DFT results

## Zr2Pd2Ga3 in C2/m
DFT (r2SCAN) results
unit cell volume: 239.8 Å³
number of atoms in the cell: 14

## ordered Mg$_{0.5}$Hg$_{0.5}$O in No. 166
DFT (r2SCAN) results
unit cell volume (hexagonal axes): 160.0 Å³
number of atoms in the cell: 12
volume per atom: 13.33 Å³

## Mn$_{2}$TlSbCl$_{8}$ in No. 12
r²SCAN+U+rVV10 results
unit cell volume: 672.5 Å³
number of formula units Z: 2
volume per atom: 28.02 Å³

## TaZrC$_{2}$ in No. 166
DFT (LDA) results
unit cell volume (hexagonal axes, Z = 3): 137.9 Å³